DFT results

formula & space group & method & B_0 [GPa] \\
\hline
orthorhombic Li₂VO₂(PO₄) & Pna2₁ & r²SCAN & 69 \\
LaMn6As4 & P-6m2 & r²SCAN & 72 \\